DFT results

amorphous Ni0.51N0.28Si0.21 by r²SCAN (remark: a learned potential made the glass; the alloy has partly unmixed; this method failed its lab check) -> total thermal conductivity (100 K) 1.29 W/(m K), total thermal conductivity (150 K) 1.84 W/(m K), total thermal conductivity (200 K) 2.33 W/(m K), total thermal conductivity (250 K) 2.80 W/(m K), total thermal conductivity (400 K) 4.14 W/(m K), total thermal conductivity (500 K) 5.03 W/(m K)
amorphous Zr0.51P0.2Ta0.19Cu0.1 by r²SCAN (remark: a learned potential made the glass; this method failed its lab check) -> total thermal conductivity (600 K) 8.38 W/(m K)
amorphous Ni63Ti21P16 by r²SCAN (remark: a learned potential made the glass; this method failed its lab check) -> total thermal conductivity (100 K) 1.88 W/(m K), total thermal conductivity (150 K) 2.67 W/(m K), total thermal conductivity (200 K) 3.39 W/(m K), total thermal conductivity (250 K) 4.07 W/(m K), total thermal conductivity (400 K) 6.05 W/(m K), total thermal conductivity (500 K) 7.37 W/(m K)
amorphous Hf60Cu40 by r²SCAN (remark: a learned potential made the glass; this method failed its lab check) -> total thermal conductivity (100 K) 1.64 W/(m K), total thermal conductivity (150 K) 2.30 W/(m K), total thermal conductivity (200 K) 2.95 W/(m K), total thermal conductivity (250 K) 3.59 W/(m K), total thermal conductivity (400 K) 5.53 W/(m K), total thermal conductivity (500 K) 6.86 W/(m K)
amorphous Ni0.62N0.23Mo0.15 by r²SCAN (remark: a learned potential made the glass; this method failed its lab check) -> total thermal conductivity (600 K) 10.3 W/(m K)
amorphous Cu70Zr18Si12 by r²SCAN (remark: a learned potential made the glass; this method failed its lab check) -> total thermal conductivity (100 K) 2.04 W/(m K), total thermal conductivity (150 K) 2.88 W/(m K), total thermal conductivity (200 K) 3.66 W/(m K), total thermal conductivity (250 K) 4.43 W/(m K), total thermal conductivity (400 K) 6.71 W/(m K), total thermal conductivity (500 K) 8.24 W/(m K)
amorphous W-B (40 at.% B, balance W) by r²SCAN (remark: a learned potential made the glass; this method failed its lab check) -> total thermal conductivity (100 K) 1.93 W/(m K), total thermal conductivity (150 K) 2.71 W/(m K), total thermal conductivity (200 K) 3.46 W/(m K), total thermal conductivity (250 K) 4.18 W/(m K), total thermal conductivity (400 K) 6.32 W/(m K), total thermal conductivity (500 K) 7.76 W/(m K)
amorphous Zr0.76Cu0.24 by r²SCAN (remark: a learned potential made the glass; this method failed its lab check) -> total thermal conductivity (600 K) 10.3 W/(m K)
amorphous Ni64Si36 by r²SCAN (remark: a learned potential made the glass; some cells are partly ordered; this method failed its lab check) -> total thermal conductivity (600 K) 10.0 W/(m K)
amorphous Ta76Mo19Ni5 by r²SCAN (remark: a learned potential made the glass; some cells are partly ordered; this method failed its lab check) -> total thermal conductivity (600 K) 11.1 W/(m K)